Calculated properties

According to DFT (r2SCAN), tetragonal AlFe5V4 (P4/mmm, No. 123) has a states at the Fermi level of 0.63 per eV per atom. At the r²SCAN with spin–orbit coupling level, hole transport in matlockite (lead fluorochloride) shows a Seebeck coefficient at 600 K (doping 1e+18 per cm³) of 770 μV/K, a Seebeck coefficient at 600 K (doping 1e+19 per cm³) of 571 μV/K, a Seebeck coefficient at 600 K (doping 1e+20 per cm³) of 373 μV/K and a Seebeck coefficient at 600 K (doping 1e+21 per cm³) of 179 μV/K. According to hybrid DFT (HSE06), a Ca interstitial (Ca_i) in orthorhombic Ca3SrGe2 (Pmc2_1, No. 26) (remark: further charges may be stable) has a transition level above valence band (+2/+1) of 0.79 eV, a transition level below conduction band (+2/+1) of 0.03 eV, a transition level above valence band (+1/0) of 0.82 eV and a transition level below conduction band (+1/0) of 0.00 eV. At the DFT (r2SCAN) level, Rh2Pt6Sn (P42/mnm) shows an absorption of a small sphere in water (400 to 700 nm) of 13 μm²/μm³ and an absorption of a small sphere in water (700 to 1350 nm) of 3.1 μm²/μm³.